First-principles data

- V₂TaC₂ (space group R-3m, no. 166): DFT-PBEsol total magnetic moment per formula unit 0.00 μB
- Pt₆Rh₂Ni (space group C2/m, no. 12): DFT-r2SCAN net moment per formula unit 0.00 μB
- MoCuTe₂S₆ (space group P-1, no. 2): r2SCAN+rVV10 net moment 0.00 μB/formula unit
- GaMn₄C₂As (space group P-6m2, no. 187): DFT-r2SCAN total magnetic moment 0.00 μB per formula unit
- Tl2IBr (space group P63/mmc): DFT-r2SCAN net moment per formula unit 0.00 μB
- NbBa₂TlO₆ (space group I4/m, no. 87): DFT-HSE06 magnetic moment per formula unit 0.00 μB
- MgLi₄Cs₆As₂₈ (space group Fd-3m, no. 227): DFT-HSE06 total spin moment 0.00 μB per formula unit
- Sc8Ag2Sn (space group C2/m): DFT-r2SCAN magnetic moment per formula unit 0.00 μB
- natisite-type TiNa₂GeO₅: DFT-r2SCAN magnetic moment per formula unit 0.00 μB
- GeSi₃ (space group I-42d, no. 122): DFT-r2SCAN total magnetic moment 0.00 μB per formula unit
- AmGa₂Se₄ (space group Cccm, no. 66): r2SCAN+rVV10 total magnetic moment 0.00 μB per formula unit
- KTa3S6 (space group P-62m): vdW-DF-cx total magnetic moment 0.00 μB per formula unit